compound  space group  system  method  remark  result  measured
orthorhombic Au₅Tl intermetallic  Cmmm, orthorhombic  -  PET-OMat-S (machine-learned potential)  doubtful: it relaxed to a cell whose proportions differ from the given one's by over 8%; without LO-TO splitting  ω_max(Γ) 117 cm⁻¹  -
tetragonal Al₂Cu₂IrPtZr₂  P-4m2, tetragonal  -  r²SCAN  -  average volume per atom 16 Å3/atom  -
triclinic C₁₀H₈O₅  P-1, triclinic  -  HSE06  -  calculated band gap 4.0 eV  -
monoclinic Pd₂Au₃Bi₄ intermetallic  C2/m, monoclinic  -  r²SCAN  -  orbital-resolved DOS at E_F for Pd 4d (eV⁻¹ per Pd atom) 0.23; orbital-resolved DOS at E_F for Au 5d (eV⁻¹ per Au atom) 0.095; orbital-resolved DOS at E_F for Bi 6s (eV⁻¹ per Bi atom) 0.032; orbital-resolved DOS at E_F for Bi 6p (eV⁻¹ per Bi atom) 0.52  -
tetragonal Ti₅Ru₄Zn intermetallic  P4/mmm, tetragonal  -  r²SCAN  -  superconducting critical temperature T_c at μ* = 0.10 0.00 K; superconducting critical temperature T_c at μ* = 0.16 0.00 K  -
monoclinic indium gallium aluminum nitride (In₂GaAl₅N₈)  Cm, monoclinic  indium-site scandium (ScIn) (site 1 of 2), on 1 of 4 sublattice sites  r²SCANh  -  calculated max. energy gap near E_F 3.543 eV; calculated energy separation between the highest filled and lowest empty states 3.543 eV  -
Ba3Lu2Ag2O5Te2  I4/mmm  -  SCAN  -  ρ_calc 7.56 g/cm^3  -
normal spinel magnesium aluminium oxide  -  -  HSE06+D3  -  unit-cell edge length a 8.015 Å  a = 8.083 Å (face-centred cubic)
Pm-3m HoRh(110) on 4H SiC(10-10)  -  -  r²SCAN+rVV10  -  shortest interfacial contact distance 2.26 Å; interfacial dipole shift -1.21 eV  -
hexagonal indium tantalum selenide (InTaSe₂)  P-6m2, hexagonal  -  r²SCAN  -  In 5s orbital occupancy per atom 1.6; occupied In 5s band center relative to the Fermi level -4.28 eV; In 5p orbital occupancy per atom 1.3; Ta 5d orbital occupancy per atom 4.0; occupied Ta 5d band center relative to the Fermi level -2.89 eV; Se 4p orbital occupancy per atom 4.4  -
trigonal barium nickel carbide (Ba₂NiC₂)  P-3m1, trigonal  -  r²SCAN  -  mean ε2 over 800–2500 nm (interband only, no Drude term) 6.0  -
tetragonal strontium tin oxide (SrSnO₃)  P4/mbm, tetragonal  -  r²SCAN shifted to the HSE06 gap  -  lowest photon energy with direct absorption coefficient α_dir ≥ 1 μm⁻¹ 3.88 eV; calculated E_onset − E_g 0.53 eV; lowest photon energy with direct absorption coefficient α_dir ≥ 10 μm⁻¹ 4.72 eV; direct contribution to the absorption coefficient at 589 nm 0.00 per μm; ideal solar cell efficiency for a 0.5 μm thick absorber with direct absorption only 0.1 %  -
SrAg3In4  P4/mmm  -  r²SCAN  -  calculated band gap 0.0 eV  -
gamma-CuI  F-43m  -  r²SCAN  -  magnetization M 0.0 μB per atom  -
Cs3K2PuF9  P-3m1  -  r²SCAN  -  Pu–F nearest-neighbor distance 2.16 Å; K–F nearest-neighbor distance 2.52 Å; Cs–F nearest-neighbor distance 2.86 Å  -
FeF3  Pm-3m  -  GW (G0W0 from r²SCAN)  -  calculated band gap 5.9 eV  -